CuO16S2Sb6 in P-1 by r2SCAN+rVV10 => B_0 45 GPa
Bi8Te3 in R-3m by rev-vdW-DF2 => mass per unit volume 8.79 g/cm^3, signed distance to the hull of all other phases (positive above) 9 meV per atom, total DOS at the Fermi energy 0.07 per eV per atom
Cr2Co3Cu in P4/mmm by SevenNet-0 (machine-learned potential) => lowest Γ-point phonon frequency excluding acoustic modes (imaginary reported as negative) 80.83 cm^-1
intermetallic LaCu2 in P6/mmm by DFT (r2SCAN) => average Bader volume per La atom 22.8 Å³, average Bader volume per Cu atom 19.6 Å³
intermetallic TaRu2In in Fm-3m, [110]–[001] shear strain: +2.25% by MACE-MPA-0 (machine-learned potential) => elastic strain energy 3.548 meV per atom, shear stress τ 3.138 GPa
ScOF (scandium oxyfluoride) in P21/c by DFT (r2SCAN) (remark: without LO-TO splitting) => highest Γ-point phonon frequency 759 cm^-1
Ta2BSe2 in R-3m by r2SCAN+rVV10 => B_0 67 GPa
K4In4As3P in P1 by BEEF-vdW => hole conductivity effective mass (directional harmonic mean) 0.805 m_e
strontium indium uranium selenide SrIn2USe4 in P2/m by r2SCAN+rVV10 => energy above the convex hull 109 meV per atom, cohesive energy (E_coh) 4.25 eV atom⁻¹, mass per unit volume 6.03 g/cm^3, formation energy per atom including spin-orbit coupling -1.244 eV atom⁻¹
Ca2FeNbO6 in P21/c, at 600 K by r2SCAN+U => κ_ph 2.9 W/m-K, k_L (no isotope scattering) 2.9 W/m-K, κ_L at 100 nm grain size 2.6 W/m-K, thermal diffusivity α (lattice only) 0.88 mm²/s, C_V per unit volume 3.32 MJ/(m³ K), mode-heat-capacity-weighted average anharmonic linewidth as a percentage of frequency 5.8
Na3Bi2ScO6 in C2/m by r2SCAN shifted to the HSE06 gap => refractive index at 589 nm normal to the ab plane 2.15, refractive index n_b at 589 nm 2.36, RI at 589 nm (along a) 2.36
strontium tungsten nitride SrWN3 in C2/m, temp. 600 K by DFT (r2SCAN) => cutoff frequency for 50% of the phonon heat transport in 100 nm grains 75 cm^-1, cutoff frequency for 90% of the phonon heat transport in 100 nm grains 330 cm^-1
Cd2SeTe in R-3m by PET-OMat-S (machine-learned potential) => lowest Γ-point phonon frequency excluding acoustic modes (imaginary reported as negative) -33.77 cm^-1
Ti2GeSi in P21/m, dilute Mn solute by DFT (r2SCAN) => Mn solution enthalpy 0.34 eV, ΔH_sol(Mn) at saturation 0.80 eV, relaxation volume of the Mn solute -0.7 Å³
S3Sb4Te3 in Pmc21 by r2SCAN with independent particles and HSE06's gap => polarization anisotropy of the absorption onset 0.20 eV, ε_∞ (IPA) 21.76, theoretical maximum solar cell efficiency for a film 500 nm thick 18.9 %, optical absorption coefficient α at 589 nm 45.29 per μm
indium titanium nitride InTiN2 in R-3m, (01-18) surface by DFT-PBEsol => work function φ 5.39 eV
monoclinic hafnium oxide in P21/c, (N_O–Sr_Hf) defect complex by hybrid DFT (HSE06) (remark: shallow levels aren't counted) => q_min (most negative stable charge) -3 e
intermetallic RhCo6Pt in P4/mmm, -3% (100) biaxial strain by PBEsol+DMFT => largest lasting magnetic moment of any d shell in the paramagnetic regime 0.793 μ_B, maximum short-time (τ = 0) d-shell moment 1.646 μ_B, quasiparticle mass enhancement 2.156
BaSr2SnN in P4/mmm by DFT-PBEsol => lowest Γ-point phonon frequency excluding acoustic modes (imaginary reported as negative) 62.07 cm^-1, phonon contribution to the basal-plane electrical resistivity at 300 K 74.92 μΩ·cm, phonon-limited electrical resistivity ρ_c at 300 K 34.21 μΩ·cm, total EPC strength λ 0.443, electronic mean free path at T = 300 K 3.921 nm
amorphous Al58Si22Sr20 oxide by r2SCAN+rVV10 (remark: a learned potential made the glass; this method failed its lab check; its conductivities tend to be low) => thermal conductivity (Allen-Feldman, 300 K) 0.880 W/m-K, thermal diffusivity D at T = 300 K 0.433 mm²/s
P4SiSnZn2 in I-4, holes by HSE06 + spin-orbit coupling => maximum power factor per unit relaxation time (PF/τ) at 300 K 17 ×10¹⁰ W/(m K² s), maximum power factor per unit relaxation time (PF/τ) at 600 K 51 ×10¹⁰ W/(m K² s), maximum power factor per unit relaxation time (PF/τ) at 900 K 87 ×10¹⁰ W/(m K² s)
Sb4SiTe7 in P-3m1, n-type carriers by r2SCAN + spin-orbit coupling (remark: The undoped crystal's own electrons and holes change the coefficient by 10 μV/K or more up to 10¹⁹ per cm³ at 300 K, up to 10¹⁹ at 600 K and up to 10²⁰ at 900 K, and the second set's often at heavier doping and lower temperature too. Those values, of which some even have their sign reversed, hang on the gap, and on giving electrons and holes the same relaxation time. r2SCAN usually makes a gap too narrow. HSE06 gives these bands a gap of 0.08 eV) => S (600 K, doping 1e+21 cm⁻³) -79 uV/K
intermetallic Sr2Ag3In in Cm by PET-MAD-S 1.6 (machine-learned potential) => lowest Γ-point phonon frequency excluding acoustic modes (imaginary reported as negative) 53.68 cm^-1
intermetallic Gd2Co2Zn in Immm by DFT (r2SCAN) => average volume per atom 18.8 Å^3/atom